r2SCAN+rVV10 gives tantalum fluoride (TaF5) (space group Cc, #9) an electron density-of-states effective mass of 19 m0, an effective density of states in the conduction band at 300 K of 2.1e+21 cm^-3, a CB1–CB2 separation of 0.05 eV, an effective mass (holes) of 21 m0, a m_dh* of 27 m0 and a 300 K effective density of valence-band states N_V of 3.4e+21 cm^-3.

r2SCAN+U+rVV10 gives iron tin fluoride (FeSn2F6) (space group P-1, #2) a net spin moment of 0.0 μB per atom.

r2SCAN+U+rVV10 gives Tl2Mn2Br7 (space group P-1) an energy above the convex hull of 86 meV per atom, a crystallographic density D_x of 5.31 g/cm^3 and a ΔE_f with SOC of -0.950 eV per atom.

r2SCAN+rVV10 gives the Y-Bi compound Y2Bi (space group P4/nmm, #129) a shear modulus of 36 GPa and a modulus of elasticity of 90 GPa.

r2SCAN predicts that calcium nickel palladium boride (CaNi3PdB) (space group P6/mmm, #191) has an imaginary part of the interband dielectric function at 0.5 eV of 61, an imaginary part of the interband dielectric function at 0.75 eV of 51, an imaginary part of the interband dielectric function at 1 eV of 36, an imaginary part of the interband dielectric function at 1.25 eV of 31, an imaginary part of the interband dielectric function at 1.5 eV of 19 and an imaginary part of the interband dielectric function at 2 eV of 20.

r2SCAN predicts that manganese protactinium selenide (MnPa2Se6) (space group P2_1/c, #14) has an average partial charge on manganese by Bader partitioning of 1.13 e, an average partial charge on protactinium by Bader partitioning of 2.15 e and an average partial charge on selenium by Bader partitioning of -0.90 e.

PBEsol predicts that HfNb2N (space group P4/nmm) has a V/N of 15 Å^3/atom.

r2SCAN predicts that Ca2Ru3O8 (space group C2/m) has a C11 of 193 GPa, a C12 of 86.4 GPa, a C13 of 90.1 GPa, a C22 of 270 GPa, a C23 of 111 GPa and a C33 of 200 GPa.

r2SCAN+rVV10 with HSE06 band edges gives O_F in F12Sb2Sr (space group P-1, #2) (lattice site 2i, frac. coords [0.44, 0.79, 0.09]) an E(0/−) - E_VBM of 4.17 eV and an E_CBM - E(0/−) of 3.08 eV.

r2SCAN with spin–orbit coupling predicts that cesium manganese chloride (Cs2MnCl4) (space group P2_1/m, #11) has a magneto-crystalline anisotropy energy density K_MCA of 0.0075 MJ/m³ and a magnetocrystalline energy of 0.011 meV per magnetic atom.

r2SCAN+U predicts that CrK3O8P2 (space group C2/m, #12) has an energy above the convex hull of 0.0 meV per atom and a crystallographic density D_x of 3.23 g/cm^3.

r2SCAN predicts that the Ni-Pt-Ga compound NiPt8Ga2 (space group C2/m, #12) has a nickel 3d density of states at the Fermi energy per eV per nickel atom of 0.86, a platinum 5d density of states at the Fermi energy per eV per platinum atom of 0.77, a gallium 4s density of states at the Fermi energy per eV per gallium atom of 0.052 and a gallium 4p density of states at the Fermi energy per eV per gallium atom of 0.17.

r2SCAN with HSE06 band edges predicts that F_O in CaO4Se (space group I4_1/a, #88) (at the chemical potentials of the host's decomposition phases) has a formation energy at the VBM for charge state +1 of -0.92 eV, a formation energy at the VBM for charge state 0 of 1.17 eV and a formation energy at the VBM for charge state -1 of 4.33 eV.

r2SCAN gives the La-Rh-Ga compound La4Rh3Ga (space group Pmm2, #25) a Ga-site V_zz of 6.55 ×10²¹ V/m², an EFG asymmetry (Ga) of 0.12, a Ga quadrupolar coupling constant C_Q (absolute value) of 27.1 MHz and a highest NQR transition frequency for Ga of 13.6 MHz.

PBEsol predicts that neutral V_Cd (site 2 of 3) in ordered Mg0.375Cd0.5Zn0.125O (space group Pmm2, #25) (simulation box of 32 atoms) (remark: doubtful: the moment doesn't fit the electron count, so bands are partly filled on this k-mesh) has a total spin magnetic moment of the cell of 1.747 μ_B and a maximum atom-resolved spin moment of 0.224 μ_B.

r2SCAN gives the (01-11) surface of Mn4Co4Ni (space group P-3m1) a surface energy per unit area of 1.9 J m-2.